AM05 run on ZnB2GeO6 (R-3) finished: unit cell volume (hexagonal axes) = 265.3 Å³, number of atoms in the cell = 30